First-principles data

Zn4Se3S (R3m)
functional: AMSET without the carriers' screening of phonons (r2SCAN's bands fitted to HSE06's, with spin-orbit coupling)
mobility of electrons at 300 K by AMSET: 383 cm²/(V s)
peak power factor with electrons at 300 K by AMSET: 2.8 μW/(cm K²)
Seebeck coefficient with 10¹⁹ electrons per cm³ at 300 K by AMSET: -99 μV/K
peak figure of merit with electrons at 300 K for an assumed lattice: 0.08
mobility of electrons at 300 K by AMSET along the second-best axis: 392 cm²/(V s)
rate at which polar phonons scatter electrons in the pure crystal at 300 K: 27.4 per ps